According to vdW-DF-cx, IrAs3 [Im-3] has a unit cell volume (32 atoms) of 614.4 Å³.